Calculated properties

When Ni2GeSi (P21/m) is calculated with r2SCAN, the Ni 3d projected DOS at the Fermi level (states/eV per Ni atom) is 0.28, the Ge 4s projected DOS at the Fermi level (states/eV per Ge atom) is 0.054, the Ge 4p projected DOS at the Fermi level (states/eV per Ge atom) is 0.19 and the Si 3p projected DOS at the Fermi level (states/eV per Si atom) is 0.18. When Au2PtMg8 (No. 12) is calculated with r2SCAN, the Pt 5d projected DOS at the Fermi level (states/eV per Pt atom) is 0.15 and the Au 5d projected DOS at the Fermi level (states/eV per Au atom) is 0.033. When TiCrMn2Te6 (No. 146) is calculated with r2SCAN+rVV10, the Mn 3d projected DOS at the Fermi level (states/eV per Mn atom) is 0.16, the Cr 3d projected DOS at the Fermi level (states/eV per Cr atom) is 0.22, the Ti 3d projected DOS at the Fermi level (states/eV per Ti atom) is 0.96, the Te 5s projected DOS at the Fermi level (states/eV per Te atom) is 0.012 and the Te 5p projected DOS at the Fermi level (states/eV per Te atom) is 0.30. When Pd9Mg2Sb (No. 123) is calculated with r2SCAN, the Pd 4d projected DOS at the Fermi level (states/eV per Pd atom) is 0.86, the Sb 5s projected DOS at the Fermi level (states/eV per Sb atom) is 0.086 and the Sb 5p projected DOS at the Fermi level (states/eV per Sb atom) is 0.35. When YAuO (P4/nmm) is calculated with r2SCAN, the Y 4d projected DOS at the Fermi level (states/eV per Y atom) is 0.036, the Au 5d projected DOS at the Fermi level (states/eV per Au atom) is 0.013 and the O 2p projected DOS at the Fermi level (states/eV per O atom) is 0.014. We ran r2SCAN on Sn6Mg6Sr (No. 71) and found that its Sr 4d projected DOS at the Fermi level (states/eV per Sr atom) is 0.43, its Sn 5s projected DOS at the Fermi level (states/eV per Sn atom) is 0.053 and its Sn 5p projected DOS at the Fermi level (states/eV per Sn atom) is 0.70. When Zn3Ag (No. 44) is calculated with r2SCAN, the Ag 4d projected DOS at the Fermi level (states/eV per Ag atom) is 0.030 and the Zn 3d projected DOS at the Fermi level (states/eV per Zn atom) is 0.004. We ran r2SCAN on Ni7Al3 (C2/m) and found that its Ni 3d projected DOS at the Fermi level (states/eV per Ni atom) is 0.66 and its Al 3p projected DOS at the Fermi level (states/eV per Al atom) is 0.17.